compound & space group & case & theory & result \\
\hline
CdSe & P63mc, No. 186 & nickel-for-cadmium substitution (NiCd), site 2a at 0 0 0, in the growth that favours it most & r2SCAN+rVV10 with HSE06 band edges & charge-state +2 formation energy (EF at the VB maximum) 1.18 eV; charge-state +1 formation energy (EF at the VB maximum) 0.44 eV; charge-state 0 formation energy (EF at the VB maximum) 0.63 eV; charge-state -1 formation energy (EF at the VB maximum) 2.33 eV \\
Pnma Sr3GeO(010) on I-42m Zr3GeO8(001) & - & - & r2SCAN+rVV10 with HSE06 band edges & valence band offset (Sr3GeO relative to Zr3GeO8) 5.47 eV; conduction band offset (Sr3GeO relative to Zr3GeO8) 0.411 eV \\
HoPtIn & P-62m, No. 189 & - & r2SCAN meta-GGA & Im ε_inter at ħω = 3 eV 12; Im ε_inter at ħω = 5 eV 8.2 \\
Nb2Ir2SnSi & Pm & - & r2SCAN meta-GGA & distance between the nearest niobium and iridium atoms 2.51 Å; distance between the nearest iridium and silicon atoms 2.53 Å; distance between the nearest iridium and tin atoms 2.64 Å \\